DFT results

Crystal & Symmetry & Method & Remark & Formation energy [eV/atom] \\
\hline
orthorhombic Ni$_{6}$Cu$_{7}$Al & Amm2 & r2SCAN & doubtful & -0.02 \\